At the DFT (r2SCAN) level, LaRhIn (P6̄2m, No. 189) shows a formation energy per atom of -0.81 eV/atom.
According to DFT (r2SCAN), SrZnSnSe₄ (Fdd2, No. 43) has a formation energy per atom of -1.11 eV/atom.
According to DFT-PBE, ordered Mg₀.₇₅Cd₀.₂₅ (P6₃/mmc, No. 194) has a formation energy per atom of -0.07 eV/atom. Experimentally, it has a formation enthalpy of -22.6 kJ/mol for CdMg3 (298 K).
According to DFT (r2SCAN), CuPd₄O₈ (R3m, No. 160) has a formation energy per atom of -0.38 eV/atom.
At the r2SCAN+U level, Sr₂CuO₂(CO₃) (I4/m, No. 87) shows a formation energy per atom of -2.29 eV/atom.
At the r2SCAN+rVV10 level, Al₂B₄AsP₅ (Cm, No. 8) shows a formation energy per atom of -0.26 eV/atom.
According to DFT (r2SCAN), ordered Hf₀.₇₅Zr₀.₂₅Ni (Imm2, No. 44) has a formation energy per atom of -0.49 eV/atom.
At the SevenNet-0 (machine-learned potential) level, MnIrZn₄ (C2/m, No. 12) shows a formation energy per atom of -0.12 eV/atom.
At the r2SCAN+U level, Ni3WO6 (R3) shows a formation energy per atom of -1.60 eV/atom.
According to PET-OMat-S (machine-learned potential), NiAgAu₂In₂ (P3m1, No. 156) has a formation energy per atom of -0.07 eV/atom.
At the r2SCAN+rVV10 level, In4Se3S (Pmn21) shows a formation energy per atom of -0.52 eV/atom.
At the DFT (r2SCAN) level, ScZnAlSn (Pmmm, No. 47) shows a formation energy per atom of -0.36 eV/atom.
According to DFT (r2SCAN), Sc₂Mn₅ (P1, No. 1) has a formation energy per atom of -0.10 eV/atom.
According to hybrid DFT (HSE06), Ta₂CN (P6̄m2, No. 187) (remark: doubtful: it includes the strain energy of another functional's geometry) has a formation energy per atom of -0.78 eV/atom.
At the r2SCAN+rVV10 level, C₃₆H₃₈ (P1̄, No. 2) shows a formation energy per atom of -0.02 eV/atom.
At the DFT (r2SCAN) level, ordered AgSe₀.₅S₁.₅ (Cc, No. 9) shows a formation energy per atom of -0.02 eV/atom.
According to r2SCAN+U, Sr₂MnSnO₆ (P4/mmm, No. 123) has a formation energy per atom of -2.50 eV/atom.
At the vdW-DF3-opt1 level, CaRhIrSn₂ (P4/nmm, No. 129) (remark: doubtful: it includes the strain energy of another functional's geometry) shows a formation energy per atom of -0.55 eV/atom.
According to DFT (r2SCAN), Y₆As₂PS₃ (C2/m, No. 12) has a formation energy per atom of -2.10 eV/atom.
According to DFT (r2SCAN), Li₂₄BeZn₇P₄ (P3m1, No. 156) has a formation energy per atom of -0.40 eV/atom.
According to r2SCAN+rVV10, Cs3Zr7BCl20 (R-3c) has a formation energy per atom of -2.24 eV/atom.
According to PET-OMat-S (machine-learned potential), KBaP (F4̄3m, No. 216) has a formation energy per atom of -0.68 eV/atom.
According to hybrid DFT (HSE06), SrTa2Sb2O11 (Cm) has a formation energy per atom of -2.22 eV/atom.
According to hybrid DFT (HSE06), TiAu₄Al₃ (P4/mmm, No. 123) has a formation energy per atom of -0.38 eV/atom.
At the DFT (r2SCAN) level, La2AuGa7 (P4mm) shows a formation energy per atom of -0.65 eV/atom.
At the r2SCAN+rVV10 level, CsTbS₂ (P6₃/mmc, No. 194) shows a formation energy per atom of -2.18 eV/atom.
At the r2SCAN+rVV10 level, C₇H₇NS₅ (P2₁/c, No. 14) shows a formation energy per atom of 0.08 eV/atom.
According to DFT (r2SCAN), K₂PbRh₂O₆ (C2/m, No. 12) has a formation energy per atom of -1.27 eV/atom.
At the r2SCAN+D3(BJ) level, In₂AlGa₃Se₆ (P1̄, No. 2) (P-1 order with 20% unlike pairs) (remark: doubtful: it includes the strain energy of another functional's geometry) shows a formation energy per atom of -0.66 eV/atom.
According to PET-OMat-S (machine-learned potential), MnNi5In4 (P4/mmm) has a formation energy per atom of -0.08 eV/atom.
According to r2SCAN, corrected for spin-orbit coupling, HgCl₂ (Pnma, No. 62) has a formation energy per atom of -0.80 eV/atom. Experiment gives it a formation enthalpy of -224.3 kJ/mol (orthorhombic).
At the DFT-PBEsol level, AuAlSn (Pmmn, No. 59) (2 + 2 superlattice) shows a formation energy per atom of -0.28 eV/atom.